According to r2SCAN+rVV10, InSbTe2 (space group No. 11) has a band centre from the Fermi level (filled shells, Sb 5p) of -3.52 eV, an electrons per atom (filled shells, Te 5s) of 1.8, a band centre from the Fermi level (filled shells, Te 5s) of -11.44 eV, an electrons per atom (filled shells, Te 5p) of 4.2 and a band centre from the Fermi level (filled shells, Te 5p) of -3.08 eV.

According to r2SCAN meta-GGA, Li2USeS2 (space group No. 12) has a band centre from the Fermi level (filled shells, S 3p) of -3.25 eV.

At the r2SCAN+rVV10 level, La3P2S (space group Immm) shows a band centre from the Fermi level (filled shells, S 3p) of -4.24 eV.

According to r2SCAN meta-GGA, Y5GeS5 (space group C2/m) has a band centre from the Fermi level (filled shells, S 3p) of -4.34 eV.

According to r2SCAN meta-GGA, Cu2AsSe3 (space group No. 43) has a band centre from the Fermi level (filled shells, Se 4p) of -3.53 eV.

At the r2SCAN meta-GGA level, Y4CAsSe2 (space group No. 10) shows a band centre from the Fermi level (filled shells, As 4p) of -3.15 eV, an electrons per atom (filled shells, Se 4p) of 4.7 and a band centre from the Fermi level (filled shells, Se 4p) of -4.37 eV.

According to r2SCAN meta-GGA, Cu3SnS4 (space group No. 121) has a band centre from the Fermi level (filled shells, S 3p) of -3.91 eV.

At the r2SCAN meta-GGA level, Pa2ScB6C3 (space group No. 191) shows a band centre from the Fermi level (filled shells, B 2p) of -5.04 eV, an electrons per atom (filled shells, C 2p) of 3.1 and a band centre from the Fermi level (filled shells, C 2p) of -5.18 eV.